DFT results

Q: What does r²SCAN+U+rVV10 give for tetragonal Tl₂MoSCl₅ (I4mm)?
A: The mean electron mass is 5.70 m_e.

Q: What does r²SCAN+rVV10 give for Pa2SnS6 (C2/c)?
A: The mean electron mass is 9.40 m_e.

Task: estimate the r²SCAN result for monoclinic Cs₂Rb₂Li₂BiSb (Pm).
Answer: mean electron mass 0.19 m_e

Task: estimate the GGA-PBEsol result for Ba2SrLu4O9 (R32) (at 5 GPa).
Answer: mean electron mass 0.47 m_e